First-principles data

According to r2SCAN, corundum-type dithulium trisulfide has a highest phonon frequency of 343 cm-1, a mean phonon frequency of 182 cm-1, a Debye temperature of the mean phonon frequency of 350 K, a widest phonon gap of 43 cm-1, a zero point energy of 33.9 meV/atom and an isochoric specific heat at 298 K of 0.266 J/(g K).
At the r2SCAN+rVV10 level, BaSnS3 (space group Pnma) shows a highest phonon frequency of 340 cm-1, a highest longitudinal phonon frequency at gamma of 340 cm-1, a mean phonon frequency of 180 cm-1, a Debye temperature of the mean phonon frequency of 345 K, a widest phonon gap of 16 cm-1 and a zero point energy of 33.4 meV/atom.
At the r2SCAN+U level, Sr2FeAl3O8 (space group No. 4) shows a highest phonon frequency of 899 cm-1, a highest longitudinal phonon frequency at gamma of 897 cm-1, a mean phonon frequency of 401 cm-1, a Debye temperature of the mean phonon frequency of 770 K, a widest phonon gap of 19 cm-1 and a zero point energy of 74.7 meV/atom.
According to r2SCAN+U, CoGa2TiO6 (space group No. 146) has a highest phonon frequency of 734 cm-1, a highest longitudinal phonon frequency at gamma of 714 cm-1, a mean phonon frequency of 372 cm-1, a Debye temperature of the mean phonon frequency of 714 K, a widest phonon gap of 8 cm-1 and a zero point energy of 69.2 meV/atom.
At the r2SCAN level, barium selenate (space group No. 62) shows a highest phonon frequency of 948 cm-1 and a highest longitudinal phonon frequency at gamma of 948 cm-1.
At the r2SCAN+rVV10 level, K2MnS2 (space group Ibam) shows a highest phonon frequency of 329 cm-1, a highest longitudinal phonon frequency at gamma of 329 cm-1, a mean phonon frequency of 162 cm-1, a Debye temperature of the mean phonon frequency of 312 K, a widest phonon gap of 64 cm-1 and a zero point energy of 30.2 meV/atom.
At the r2SCAN level, Cs2Li14Pb3O14 (space group Immm) shows a highest phonon frequency of 693 cm-1, a highest longitudinal phonon frequency at gamma of 679 cm-1, a mean phonon frequency of 356 cm-1, a Debye temperature of the mean phonon frequency of 683 K, a widest phonon gap of 0 cm-1 and a zero point energy of 66.2 meV/atom.
At the r2SCAN level, half-Heusler ZrCoAs shows a highest phonon frequency of 305 cm-1, a highest longitudinal phonon frequency at gamma of 305 cm-1, a mean phonon frequency of 201 cm-1, a Debye temperature of the mean phonon frequency of 386 K, a widest phonon gap of 0 cm-1 and a zero point energy of 37.5 meV/atom.